Calculated properties

monoclinic KLiBe2P2 (C2/m) by PET-OMAD-S+D3(BJ) (machine-learned potential) => unit cell volume 188.6 Å³, number of formula units Z 2
AgMgGaTe3 (C2221) by r2SCAN => cell volume (24 atoms) 760.1 Å³
monoclinic CuGe2 (C2/m) by PET-OMat-S (machine-learned potential) => unit cell volume (12 atoms) 204.1 Å³
rhombohedral hafnium orthosilicate (R-3m) by PBE => cell volume (hexagonal axes) 815.8 Å³, number of formula units Z 6
monoclinic BaNi2Ge2 (C2/m) by r2SCAN => conventional cell volume 205.4 Å³, number of atoms in the cell 10, volume per atom 20.54 Å³
orthorhombic Ba3Mn2O5 (Immm) by r2SCAN => cell volume (Z = 2) 329.1 Å³
tetragonal ZrW2CrN2 (P4mm) by OFR2 => cell volume V 71.28 Å³, number of atoms in the cell 6
orthorhombic Cs2Ba2HfNb2O10 (Fmm2) by r2SCAN => unit cell volume (Z = 4) 1100 Å³
orthorhombic Zn2PtO4 (Imma) by r2SCAN => volume of the unit cell (Z = 4) 312.8 Å³
YRh2Si2 (I4/mmm) by PBE => unit-cell volume (10 atoms) 165.7 Å³, volume per atom 16.57 Å³
Be2Os(CN)6 (Immm) by r2SCAN+rVV10 => cell volume V (30 atoms) 561.6 Å³
monoclinic La2Yb2Te5 (C2/m) by r2SCAN => unit cell volume (Z = 2) 663.5 Å³